Compound, Symmetry, Case, Method, Remark, Result
tetragonal VSb2, I4/mcm, -, PBEsol+DMFT, -, electronic heat capacity coefficient γ 10.830 mJ/(mol K²)
Ta3Se2S4, P3m1, -, r²SCAN+rVV10, -, energy above hull 23 meV/atom; cohesive energy 5.85 eV/atom; states at Fermi level 0.48 per eV per atom; unenhanced Sommerfeld coefficient 10.17 mJ/(mol K²); density 7.25 g/cm³; formation energy with spin-orbit coupling -1.097 eV/atom
monoclinic Ba2SrF8, C2/m, -, r²SCAN, -, isochoric heat capacity (50 K) 69 J/(mol K); isochoric heat capacity (100 K) 158 J/(mol K); isochoric heat capacity (200 K) 231 J/(mol K); isochoric heat capacity (298 K) 253 J/(mol K); isochoric heat capacity (600 K) 268 J/(mol K); isochoric heat capacity (1000 K) 273 J/(mol K)
melt-quenched amorphous As23Te41Se36, -, -, r²SCAN+rVV10, a learned potential made the glass, vibrational entropy at 300 K 5.58 k_B per atom; zero-point energy 21.5 meV/atom
tetragonal Zr2TiAu, P42/mmc, -, r²SCAN, -, energy above hull 44 meV/atom; cohesive energy 5.21 eV/atom; states at Fermi level 0.78 per eV per atom; unenhanced Sommerfeld coefficient 7.32 mJ/(mol K²); density 9.07 g/cm³; formation energy with spin-orbit coupling -0.366 eV/atom
tetragonal LaAu4GaAl8, I4/mmm, -, r²SCAN, -, energy above hull 0.0 meV/atom; cohesive energy 4.10 eV/atom; states at Fermi level 0.27 per eV per atom; unenhanced Sommerfeld coefficient 9.0 mJ/(mol K²); density 7.60 g/cm³; formation energy with spin-orbit coupling -0.627 eV/atom
HfZrAl4, F-43m, -, r²SCAN, -, energy above hull 5 meV/atom; cohesive energy 4.96 eV/atom; states at Fermi level 0.20 per eV per atom; unenhanced Sommerfeld coefficient 2.82 mJ/(mol K²); density 6.03 g/cm³; formation energy with spin-orbit coupling -0.555 eV/atom
orthorhombic NbGeO4, Cmmm, +2% (001) biaxial strain, PBEsol+DMFT, -, electronic heat capacity coefficient γ 4.746 mJ/(mol K²)